Calculated properties

tetragonal Ag1 Ba1 Te2 in P4/nmm, no. 129 was studied in r2SCAN+rVV10, where its unit cell volume equals 249.0 Å³, its number of formula units Z equals 2 and its volume per atom equals 31.13 Å³.
SiGe in R3 was studied in PET-OMat-S (machine-learned potential), where its unit cell volume (hexagonal axes) equals 790.0 Å³ and its number of formula units Z equals 18.
tetragonal Ag1 Zr2 in I4/mmm, no. 139 was studied in PET-OMATPES (a learned potential that was trained on r2SCAN), at its own relaxed structure and not DFT's, where its unit cell volume (Z = 2) equals 127.7 Å³.
rhombohedral Al3 O6 Ti1 in R3, no. 146 was studied in MACE-MPA-0 (machine-learned potential), where its unit cell volume (hexagonal axes) equals 275.1 Å³, its number of formula units Z equals 3 and its volume per atom equals 9.171 Å³.
tetragonal Pd3 W1 in I4/mmm, no. 139 was studied in HSE06, where its unit cell volume (8 atoms) equals 117.1 Å³.
Within PBEsol, NiSn in C2/m is found to have a unit cell volume (16 atoms) of 258.5 Å³ and a volume per atom of 16.16 Å³.
orthorhombic Ag1 Mo1 in Cmmm, no. 65 was studied in PBEsol, where its unit cell volume equals 63.00 Å³, its number of formula units Z equals 2 and its volume per atom equals 15.75 Å³.
Within r2SCAN, hexagonal Al1 Ga2 Y6 in P-62m, no. 189 is found to have a unit cell volume (9 atoms) of 244.3 Å³.
rhombohedral titanium carbide (TiC) in R3m, no. 160 was studied in PET-OMat-S (machine-learned potential), where its unit cell volume (hexagonal axes, Z = 12) equals 326.1 Å³ and its volume per atom equals 13.59 Å³.
Within HSE06, orthorhombic Hf4 Mo1 N6 Nb1 in Amm2, no. 38 is found to have a unit cell volume of 266.4 Å³ and a number of formula units Z of 2.
Within MACE-MPA-0+D3(BJ) (machine-learned potential), rhombohedral Al1 Cu1 O6 Ti2 in R3, no. 146 is found to have a unit cell volume (hexagonal axes, 30 atoms) of 297.0 Å³.
tetragonal Ba1 Cl4 F2 Si1 in I4/mmm, no. 139 was studied in PBEsol, where its unit cell volume (16 atoms) equals 463.2 Å³.